Crystal; Space group; System; Functional; Remark; Result
TlGaAl3O8; Cm; -; MACE-MPA-0 (machine-learned potential); -; E_form -2.26 eV atom⁻¹
ordered Mn2In2Se2.5S2.5; Cm; -; r2SCAN+rVV10 shifted to the HSE06 gap; -; "n_∞ 2.61; electronic part of the relative permittivity (ε_el) 6.82; real refractive index (589 nm) 2.87; optical anisotropy Δn in the long-wavelength limit 0.163; 589 nm birefringence 0.229; photon energy hν at the 1 per micron onset of direct absorption 2.27 eV"
C10H4N2S6; P-1; -; r2SCAN+rVV10; -; "average Bader volume per C atom 9.5 Å^3; average Bader volume per H atom 5.8 Å^3; average Bader volume per N atom 21.1 Å^3; average Bader volume per S atom 24.0 Å^3"
Ti3O3N2; Cm; small electron polaron; DFT (r2SCAN); no self-trapped carrier was found; polaron stabilization energy 0.00 eV
Sc4Pd3Pt; R-3m; -; DFT (r2SCAN); -; "plasma frequency ω_p 5.76 eV; Fermi velocity v_F (rms) 6.11 ×10⁵ m/s; product of electrical resistivity ρ and carrier mean free path λ 9.48 ×10⁻¹⁶ Ω m²; minimum plasma energy ħω_p 5.73 eV; largest principal value of ω_p 5.78 eV; electrical resistivity times electron mean free path (ρ·λ) for transport along the best axis 9.40 ×10⁻¹⁶ Ω m²"
BaLa2Co3O9; P-1; -; r2SCAN+U; -; "average partial charge on barium by Bader partitioning 1.57 e; average partial charge on lanthanum by Bader partitioning 2.18 e; average partial charge on cobalt by Bader partitioning 1.69 e; average partial charge on oxygen by Bader partitioning -1.22 e"
Tl2PbSiTe4; I-42m; -; r2SCAN shifted to the HSE06 gap+SOC; -; "index of refraction at 589 nm for light polarized perpendicular to the c-axis 3.98; RI at 589 nm (along c) 4.65"
Ba2HIO6; Cm; -; DFT (r2SCAN); -; "calculated E_g^dir 3.07 eV; calculated electronic band gap E_g with SOC included 3.07 eV"